r2SCAN predicts that Co5ZnAl2B2 (P4/mbm) has an electrons per atom (filled shells, Co 3d) of 8.0, a band centre from the Fermi level (filled shells, Co 3d) of -1.99 eV, an electrons per atom (filled shells, Zn 3d) of 9.9, a band centre from the Fermi level (filled shells, Zn 3d) of -7.41 eV, an electrons per atom (filled shells, Al 3p) of 2.3 and a band centre from the Fermi level (filled shells, Al 3p) of -4.69 eV. r2SCAN gives tetragonal AlZn2AuSr (I4mm) a colour CIELAB (L*) of 88, a colour CIELAB (a*) of 3, a colour CIELAB (b*) of 4 and a colour CIELAB (C*) of 5. r2SCAN+rVV10 gives TaO2 (110) deposited on Te (10-10) (remark: this method failed a lab check: work of separation) a work of separation of 0.857 J/m². r2SCAN+rVV10 predicts that C9H13NO2S (P21) has a nearest neighbours (H–N) of 1.02 Å, a nearest neighbours (C–H) of 1.08 Å, a nearest neighbours (C–C) of 1.39 Å and a nearest neighbours (O–S) of 1.44 Å.